Computed values

- Sr2NiMoO6 (space group I4/m), ion: Cu, by: interstitial, directions: 1: r2SCAN+U (on a learned potential's structures, which DFT didn't relax again where its forces were small, with any size correction from that potential's own relaxations) (remark: here with no correction for the supercell's size) interstitial Cu migration barrier along the lowest-energy path 0.66 eV